Computed values

TiSe5 (Cmcm) by r2SCAN+rVV10 -> field gradient Vzz (Ti) -2.27 ×10²¹ V/m², field gradient's asymmetry (Ti) 0.35, quadrupole coupling size (Ti) 13.6 MHz, highest NQR line (Ti) 2.87 MHz
InSeBr (P21/c) by r2SCAN+rVV10 -> field gradient Vzz (In) -15.6 ×10²¹ V/m², field gradient's asymmetry (In) 0.50, quadrupole coupling size (In) 292 MHz, highest NQR line (In) 47.6 MHz, field gradient Vzz (Se) -11.2 ×10²¹ V/m², field gradient's asymmetry (Se) 0.60